{"formula": "orthorhombic Cs₃Hg₄", "sg": "Immm", "xc": "r2SCAN+rVV10", "net magnetic moment [μB/formula unit]": 0.00}
{"formula": "tetragonal BaSc₃GeN₂", "sg": "I4/mmm", "xc": "r2SCAN", "net moment [μB per formula unit]": 0.96}
{"formula": "cubic Li₂CuIn", "sg": "F4̄3m", "xc": "r2SCAN", "magnetic moment per formula unit [μB]": 0.00}
{"formula": "HfPt2Ag", "sg": "Pmmn", "xc": "r2SCAN", "total magnetic moment [μB/formula unit]": 0.00}